Computed values

| crystal | space group | case | functional | density of states N(E) averaged over approximately E$_F$ ± 0.2 eV [states/eV per atom] | spin polarisation in the vicinity of the Fermi level [%] | maximum atom-resolved spin moment [Bohr magnetons] |
|---|---|---|---|---|---|---|
| Y$_4$Rh$_2$Co$_2$BC | I4/mmm, tetragonal | under uniaxial strain of -1.5% in the [001] direction, other dimensions fixed | r2SCAN meta-GGA | 0.359 | -13.86 | 0.961 |